r2SCAN+rVV10 predicts that Ba3CaTe4 in #13 has an E_hull of 31 meV atom⁻¹, a cohesive energy Ec of 4.40 eV/atom, a ρ_calc of 4.95 g/cm3 and a formation energy with SOC of -2.029 eV/atom.
r²SCAN predicts that Cs3F2O3P in #42 has an E_hull of 1 meV atom⁻¹, a cohesive energy Ec of 4.41 eV/atom and a ρ_calc of 4.40 g/cm3.
r²SCAN gives B2GaO6Sc in #148 an E_hull of 0.0 meV atom⁻¹, a cohesive energy Ec of 6.44 eV/atom and a ρ_calc of 4.16 g/cm3.
r2SCAN+U predicts that Ac3FeO6 in #36 has an E_hull of 21 meV atom⁻¹, a ρ_calc of 7.91 g/cm3 and a formation energy with SOC of -3.245 eV/atom.
r²SCAN predicts that Cu5MnPt6 in #65 has an E_hull of 14 meV atom⁻¹, a cohesive energy Ec of 5.00 eV/atom, a ρ_calc of 15.63 g/cm3, a formation energy with SOC of -0.255 eV/atom and a cohesive energy Ec including the spin-orbit interaction of 4.72 eV/atom.
r2SCAN+rVV10 predicts that Ag2AsBa2Sb in #187 has an E_hull of 14 meV atom⁻¹, a cohesive energy Ec of 3.70 eV/atom, a ρ_calc of 6.50 g/cm3 and a formation energy with SOC of -0.923 eV/atom.
r2SCAN+rVV10 gives C12H20CoN10O6 in P-1 an E_hull of 195 meV atom⁻¹, a cohesive energy Ec of 4.59 eV/atom and a ρ_calc of 1.69 g/cm3.
r²SCAN gives NpO6PuRa2 in #225 an E_hull of 11 meV atom⁻¹, a cohesive energy Ec of 6.07 eV/atom, a ρ_calc of 9.67 g/cm3 and a formation energy with SOC of -3.317 eV/atom.